At the r²SCAN with HSE06 band edges level, a vacancy on the Se sublattice (V_Se) in SrAgScSe3 (No. 62) (4c position, (x, y, z) = (0.12, 0.25, 0.87), growth chemical potentials minimizing the defect's E_form) (remark: further charges may be stable) shows a ΔHf (EF = E_VBM + Eg/2) of 1.67 eV.
At the r2SCAN level, SrRhCuAs2 (No. 119) shows a L* (CIELAB colour) of 71, a CIELAB a* of 8, a b* coordinate in CIELAB colour space of 11 and a C*ab of 13.
At the derived from HSE06, and from the study of self-trapping (r²SCAN, with the carrier's self-interaction removed), with any spin-orbit correction level, Bi2Si3O9 (P63/m) shows a theoretical Eg (incl. any SOC shift) − small electron polaron level depth of 2.97 eV.
At the r²SCAN+rVV10 level, a neutral vacancy on the Ge sublattice (V_Ge) in La2GeMoO8 (No. 82) (supercell size: 48 atoms) shows a total magnetic moment per cell of 4 Bohr magnetons and a max. atomic spin moment ms of 0.797 Bohr magnetons.
According to r2SCAN, LaIrAuSn2 (No. 129) has a La 5d partial density of states at the Fermi level per eV per La atom of 0.70, a La 4f partial density of states at the Fermi level per eV per La atom of 0.11, an Ir 5d partial density of states at the Fermi level per eV per Ir atom of 0.49, an Au 5d partial density of states at the Fermi level per eV per Au atom of 0.094, a Sn 5s partial density of states at the Fermi level per eV per Sn atom of 0.035 and a Sn 5p partial density of states at the Fermi level per eV per Sn atom of 0.39.
According to PBEsol, Rb2MnF4 (I4/mmm) has an elastic modulus C44 of 15.45 GPa, a max. atomic spin moment ms of 4.445 Bohr magnetons and a longitudinal sound velocity vl (polycrystalline) of 4.156 km/s.
According to r2SCAN, CsP3O8 (No. 147) has a compression modulus of 51 GPa.
At the HSE06 + spin-orbit coupling level, holes in Ba2WS5 (I4mm) shows a Seebeck coefficient α for a doping density of 1e+18/cm³ at 600 K of 591 μV K⁻¹, a Seebeck coefficient α for a doping density of 1e+19/cm³ at 600 K of 394 μV K⁻¹, a Seebeck coefficient α for a doping density of 1e+20/cm³ at 600 K of 210 μV K⁻¹ and a Seebeck coefficient α for a doping density of 1e+21/cm³ at 600 K of 91 μV K⁻¹.
At the r2SCAN level, Y5Sc (No. 8) shows an Y 4d partial density of states at the Fermi level per eV per Y atom of 0.74 and a Sc 3d partial density of states at the Fermi level per eV per Sc atom of 0.80.
According to r²SCAN+U, CuZnFe4O8 (No. 160) has an E_hull of 41 meV/atom and a ρ of 5.37 g/cc.
At the LDA level, MoCu3Se4 (No. 215) (remark: without LO-TO splitting) shows a highest optical phonon frequency at Γ of 293 1/cm.
At the r2SCAN level, Ca2Bi2O7 (No. 74) shows an effective hole mass along the crystallographic c axis of 2.1 m_0, a hole effective mass along [010] of 2.6 m_0 and an a-axis hole mass mh,a of 22 m_0.